Calculations on YbCoC2 (space group Amm2) with DFT-r2SCAN yield a L* of 68, a CIELAB a* of 4, a CIELAB b* of 2 and a C* value in CIELAB color space of 5.

With DFT-r2SCAN, we obtain for Mg3Ru2PdSn3 (space group P-62m) a ratio of absorption cross-section to particle volume for a small sphere suspended in water at wavelengths of 400 to 700 nm of 15 μm²/μm³ and a ratio of absorption cross-section to particle volume for a small sphere suspended in water at wavelengths of 700 to 1350 nm of 6.8 μm²/μm³.

Calculations on ScAs on Ge(001) with DFT-r2SCAN yield an interface energy E_int of 0.99 J/m^2.

Calculations on K2SrI2Cl2 (space group I4/mmm) with r²SCAN shifted to the HSE06 gap + spin-orbit coupling yield an E_onset (direct absorption, α = 1/μm) of 4.57 eV, a computed excess of the optical onset over the energy gap of 0.11 eV, an E_onset (direct absorption, α = 10/μm) of 5.61 eV, a direct contribution to the absorption coefficient at 589 nm of 0.00 per μm and a photovoltaic efficiency limit of a 0.5 μm film from direct optical transitions of 0.0 %.

Calculations on LiIO3 (space group P6_3) (-0.8% (0001) biaxial strain) with DFT-r2SCAN yield a strain perpendicular to the (0001) plane of 0.278 %.

With HSE06 + spin-orbit coupling, we obtain for holes in Mg4SnGe (space group R-3m) a Seebeck coefficient α for a doping density of 1e+18/cm³ at 300 K of 165 uV/K, a Seebeck coefficient α for a doping density of 1e+19/cm³ at 300 K of 171 uV/K, a Seebeck coefficient α for a doping density of 1e+20/cm³ at 300 K of 87 uV/K and a Seebeck coefficient α for a doping density of 1e+21/cm³ at 300 K of 31 uV/K.

With r²SCAN + spin-orbit coupling, we obtain for electrons in stannite Cu2CdSiTe4 (space group I-42m) (remark: The undoped crystal's own electrons and holes change the coefficient by 10 μV/K or more up to 10¹⁹ per cm³ at 900 K, and the second set's often at heavier doping and lower temperature too. Those values hang on the gap, and on giving electrons and holes the same relaxation time. r2SCAN usually makes a gap too narrow. HSE06 gives these bands a gap of 1.10 eV) a Seebeck coefficient α for a doping density of 1e+18/cm³ at 900 K of -265 uV/K, a Seebeck coefficient α for a doping density of 1e+19/cm³ at 900 K of -337 uV/K, a Seebeck coefficient α for a doping density of 1e+20/cm³ at 900 K of -169 uV/K and a Seebeck coefficient α for a doping density of 1e+21/cm³ at 900 K of -61 uV/K.

Calculations on C10H18Br2N4Te2Sn (space group P-1) with HSE12 yield a computed band gap of 4.07 eV.

Calculations on Rb2Sm2ZrSe6 (space group C2/m) with r²SCAN+rVV10 (remark: 4f levels left out) yield an E above hull of 13 meV per atom and a volumetric mass density of 4.87 g/cm^3.

With r²SCAN+rVV10, we obtain for Cs4CaCl6 (space group R-3c) an electron effective mass for density of states calculations of 0.48 m0, an effective density of states at the conduction band edge at 300 K of 8.3e+18 cm⁻³, a gap to the next-higher conduction band of 0.50 eV, a mh of 17 m0, an effective hole mass for density of states calculations of 16 m0 and an effective valence band density of states (300 K) of 1.6e+21 cm⁻³.

With DFT-r2SCAN, we obtain for BAl4P4As (space group R3m) a harmonic average of the effective mass of holes over crystal directions of 0.349 m0.

Calculations on LaMgB (space group Cmcm) with DFT-r2SCAN yield an average La Bader charge of 1.07 e, an average Mg Bader charge of -0.26 e and an average B Bader charge of -0.82 e.